Computed values

## WB6 [R-3c]
PET-MAD, harmonic, on a structure that the potential relaxed and DFT didn't results
upper-to-lower edge frequency ratio of the lowest phonon band gap (machine-learning potential, 1 if no gap): 1.02
zero-point energy from a machine-learned potential: 106.9 meV atom⁻¹
vibrational entropy at 298 K by a learned potential: 76.3 J/(mol K)

## NiPt7Si4 [P-43m, cubic]
a learned potential, harmonic, on a structure that the potential relaxed and DFT didn't results
upper-to-lower edge frequency ratio of the lowest phonon band gap (machine-learning potential, 1 if no gap): 1.61
zero-point energy from a machine-learned potential: 37.9 meV atom⁻¹
vibrational entropy at 298 K by a learned potential: 368 J/(mol K)

## Sb3S4 [C2/m, monoclinic]
PET-MAD, harmonic, on a structure that the potential relaxed and DFT didn't results
upper-to-lower edge frequency ratio of the lowest phonon band gap (machine-learning potential, 1 if no gap): 1
zero-point energy from a machine-learned potential: 29.9 meV atom⁻¹
vibrational entropy at 298 K by a learned potential: 262.5 J/(mol K)

## Y2BC2 [I4/mmm, tetragonal]
a learned potential, harmonic, on a structure that the potential relaxed and DFT didn't results
upper-to-lower edge frequency ratio of the lowest phonon band gap (machine-learning potential, 1 if no gap): 1.34
zero-point energy from a machine-learned potential: 75.1 meV atom⁻¹
vibrational entropy at 298 K by a learned potential: 92.0 J/(mol K)

## Zr5Si3B [P6_3/mcm, hexagonal]
a learned potential, harmonic, on a structure that the potential relaxed and DFT didn't results
upper-to-lower edge frequency ratio of the lowest phonon band gap (machine-learning potential, 1 if no gap): 1.04
zero-point energy from a machine-learned potential: 45.9 meV atom⁻¹
vibrational entropy at 298 K by a learned potential: 225.9 J/(mol K)

## W2RuC [P6_3/mmc, hexagonal]
PET-MAD, harmonic, on a structure that the potential relaxed and DFT didn't results
upper-to-lower edge frequency ratio of the lowest phonon band gap (machine-learning potential, 1 if no gap): 2.29
zero-point energy from a machine-learned potential: 50.1 meV atom⁻¹
vibrational entropy at 298 K by a learned potential: 102.0 J/(mol K)

## HfTa2W2B12 [R-3m]
a learned potential, harmonic, on a structure that the potential relaxed and DFT didn't results
upper-to-lower edge frequency ratio of the lowest phonon band gap (machine-learning potential, 1 if no gap): 2.09
zero-point energy from a machine-learned potential: 94.4 meV atom⁻¹
vibrational entropy at 298 K by a learned potential: 230 J/(mol K)

## Ga2RuO6 [Pbcn, orthorhombic]
PET-OMat, harmonic, on a structure that the potential relaxed and DFT didn't results
upper-to-lower edge frequency ratio of the lowest phonon band gap (machine-learning potential, 1 if no gap): 1
zero-point energy from a machine-learned potential: 67.2 meV atom⁻¹
vibrational entropy at 298 K by a learned potential: 160.2 J/(mol K)

## Ca2(O2)F2 [P6_3/mmc, hexagonal]
a learned potential, harmonic, on a structure that the potential relaxed and DFT didn't results
upper-to-lower edge frequency ratio of the lowest phonon band gap (machine-learning potential, 1 if no gap): 1.89
zero-point energy from a machine-learned potential: 52.7 meV atom⁻¹
vibrational entropy at 298 K by a learned potential: 139.2 J/(mol K)

## CoPd2ZrO6 [C2/m]
PET-OMat, harmonic, on a structure that the potential relaxed and DFT didn't results
upper-to-lower edge frequency ratio of the lowest phonon band gap (machine-learning potential, 1 if no gap): 1.03
zero-point energy from a machine-learned potential: 63.0 meV atom⁻¹
vibrational entropy at 298 K by a learned potential: 196 J/(mol K)

## Mg2IrO4 [C2/m, monoclinic]
PET-OMat, harmonic, on a structure that the potential relaxed and DFT didn't results
upper-to-lower edge frequency ratio of the lowest phonon band gap (machine-learning potential, 1 if no gap): 1
zero-point energy from a machine-learned potential: 71.2 meV atom⁻¹
vibrational entropy at 298 K by a learned potential: 112.7 J/(mol K)

## YRhTiO5 [Pbam]
PET-MAD, harmonic, on a structure that the potential relaxed and DFT didn't results
upper-to-lower edge frequency ratio of the lowest phonon band gap (machine-learning potential, 1 if no gap): 1.02
zero-point energy from a machine-learned potential: 68.9 meV atom⁻¹
vibrational entropy at 298 K by a learned potential: 145.6 J/(mol K)

## CaIn2O2 [P-3m1, trigonal]
PET-MAD, harmonic, on a structure that the potential relaxed and DFT didn't results
upper-to-lower edge frequency ratio of the lowest phonon band gap (machine-learning potential, 1 if no gap): 1.04
zero-point energy from a machine-learned potential: 35.3 meV atom⁻¹
vibrational entropy at 298 K by a learned potential: 173.5 J/(mol K)

## K3CuIn4Se8 [P21]
a learned potential, harmonic, on a structure that the potential relaxed and DFT didn't results
upper-to-lower edge frequency ratio of the lowest phonon band gap (machine-learning potential, 1 if no gap): 1.05
zero-point energy from a machine-learned potential: 23.7 meV atom⁻¹
vibrational entropy at 298 K by a learned potential: 659 J/(mol K)

## AgGeSiTe4 [P2/c, monoclinic]
PET-MAD, harmonic, on a structure that the potential relaxed and DFT didn't results
upper-to-lower edge frequency ratio of the lowest phonon band gap (machine-learning potential, 1 if no gap): 1.31
zero-point energy from a machine-learned potential: 25.3 meV atom⁻¹
vibrational entropy at 298 K by a learned potential: 302.4 J/(mol K)

## SrCaAlGeO6 [F-43m, cubic]
a learned potential, harmonic, on a structure that the potential relaxed and DFT didn't results
upper-to-lower edge frequency ratio of the lowest phonon band gap (machine-learning potential, 1 if no gap): 1.02
zero-point energy from a machine-learned potential: 63.2 meV atom⁻¹
vibrational entropy at 298 K by a learned potential: 197 J/(mol K)

## rhodium monoboride (RhB) [F-43m, cubic]
a learned potential, harmonic, on a structure that the potential relaxed and DFT didn't results
upper-to-lower edge frequency ratio of the lowest phonon band gap (machine-learning potential, 1 if no gap): 2.17
zero-point energy from a machine-learned potential: 66.3 meV atom⁻¹
vibrational entropy at 298 K by a learned potential: 47.2 J/(mol K)

## In3AsS6 [P-1]
PET-MAD, harmonic, on a structure that the potential relaxed and DFT didn't results
upper-to-lower edge frequency ratio of the lowest phonon band gap (machine-learning potential, 1 if no gap): 1
zero-point energy from a machine-learned potential: 33.7 meV atom⁻¹
vibrational entropy at 298 K by a learned potential: 331 J/(mol K)

## Cu3GeO5 [P2/m]
PET-OMat, harmonic, on a structure that the potential relaxed and DFT didn't results
upper-to-lower edge frequency ratio of the lowest phonon band gap (machine-learning potential, 1 if no gap): 1
zero-point energy from a machine-learned potential: 62.8 meV atom⁻¹
vibrational entropy at 298 K by a learned potential: 180.9 J/(mol K)

## tellurium(IV) oxide (TeO2) [Pbcn, orthorhombic]
a learned potential, harmonic, on a structure that the potential relaxed and DFT didn't results
upper-to-lower edge frequency ratio of the lowest phonon band gap (machine-learning potential, 1 if no gap): 1.22
zero-point energy from a machine-learned potential: 66.2 meV atom⁻¹
vibrational entropy at 298 K by a learned potential: 65.7 J/(mol K)
lab value: TeO2 (tetragonal, P41212): standard entropy 70.1 J/(mol K) (298 K)

## Y3CuAs2O2 [Pnma, orthorhombic]
PET-MAD, harmonic, on a structure that the potential relaxed and DFT didn't results
upper-to-lower edge frequency ratio of the lowest phonon band gap (machine-learning potential, 1 if no gap): 1.16
zero-point energy from a machine-learned potential: 40.9 meV atom⁻¹
vibrational entropy at 298 K by a learned potential: 236.0 J/(mol K)

## Li4Mn2Ti3V3O16 [P1, triclinic]
a learned potential, harmonic, on a structure that the potential relaxed and DFT didn't results
upper-to-lower edge frequency ratio of the lowest phonon band gap (machine-learning potential, 1 if no gap): 1
zero-point energy from a machine-learned potential: 74.8 meV atom⁻¹
vibrational entropy at 298 K by a learned potential: 442 J/(mol K)

## RhZn3Sb3 [P2_1/m, monoclinic]
PET-MAD, harmonic, on a structure that the potential relaxed and DFT didn't results
upper-to-lower edge frequency ratio of the lowest phonon band gap (machine-learning potential, 1 if no gap): 1
zero-point energy from a machine-learned potential: 21.4 meV atom⁻¹
vibrational entropy at 298 K by a learned potential: 296.8 J/(mol K)

## Sc3Ga4O10 [R-3m]
a learned potential, harmonic, on a structure that the potential relaxed and DFT didn't results
upper-to-lower edge frequency ratio of the lowest phonon band gap (machine-learning potential, 1 if no gap): 1
zero-point energy from a machine-learned potential: 66.5 meV atom⁻¹
vibrational entropy at 298 K by a learned potential: 308 J/(mol K)

## gallium orthovanadate (GaVO4) [P2_1/c, monoclinic]
a learned potential, harmonic, on a structure that the potential relaxed and DFT didn't results
upper-to-lower edge frequency ratio of the lowest phonon band gap (machine-learning potential, 1 if no gap): 1.09
zero-point energy from a machine-learned potential: 76.9 meV atom⁻¹
vibrational entropy at 298 K by a learned potential: 114.6 J/(mol K)

## LaNbS4 [P2/c, monoclinic]
PET-MAD, harmonic, on a structure that the potential relaxed and DFT didn't results
upper-to-lower edge frequency ratio of the lowest phonon band gap (machine-learning potential, 1 if no gap): 1.02
zero-point energy from a machine-learned potential: 37.6 meV atom⁻¹
vibrational entropy at 298 K by a learned potential: 184.8 J/(mol K)

## (CH7N4)2(C3H2N8) [P2_1, monoclinic]
a learned potential, harmonic, on a structure that the potential relaxed and DFT didn't results
upper-to-lower edge frequency ratio of the lowest phonon band gap (machine-learning potential, 1 if no gap): 1.06
zero-point energy from a machine-learned potential: 219.8 meV atom⁻¹
vibrational entropy at 298 K by a learned potential: 392 J/(mol K)

## PdSnGe [Pmn2_1, orthorhombic]
PET-MAD, harmonic, on a structure that the potential relaxed and DFT didn't results
upper-to-lower edge frequency ratio of the lowest phonon band gap (machine-learning potential, 1 if no gap): 1.1
zero-point energy from a machine-learned potential: 23.5 meV atom⁻¹
vibrational entropy at 298 K by a learned potential: 121.5 J/(mol K)

## MgHf3Mo [P3]
PET-MAD, harmonic, on a structure that the potential relaxed and DFT didn't results
upper-to-lower edge frequency ratio of the lowest phonon band gap (machine-learning potential, 1 if no gap): 1
zero-point energy from a machine-learned potential: 24.3 meV atom⁻¹
vibrational entropy at 298 K by a learned potential: 194.5 J/(mol K)

## CuSn2SbTe4 [R3m, rhombohedral]
a learned potential, harmonic, on a structure that the potential relaxed and DFT didn't results
upper-to-lower edge frequency ratio of the lowest phonon band gap (machine-learning potential, 1 if no gap): 1
zero-point energy from a machine-learned potential: 16.5 meV atom⁻¹
vibrational entropy at 298 K by a learned potential: 392.0 J/(mol K)

## SrSb2Te4 [Pnma, orthorhombic]
PET-MAD, harmonic, on a structure that the potential relaxed and DFT didn't results
upper-to-lower edge frequency ratio of the lowest phonon band gap (machine-learning potential, 1 if no gap): 1
zero-point energy from a machine-learned potential: 15.6 meV atom⁻¹
vibrational entropy at 298 K by a learned potential: 353.5 J/(mol K)

## Nb2MoO6 [Pbcn]
PET-MAD, harmonic, on a structure that the potential relaxed and DFT didn't results
upper-to-lower edge frequency ratio of the lowest phonon band gap (machine-learning potential, 1 if no gap): 1.02
zero-point energy from a machine-learned potential: 63.2 meV atom⁻¹
vibrational entropy at 298 K by a learned potential: 173.7 J/(mol K)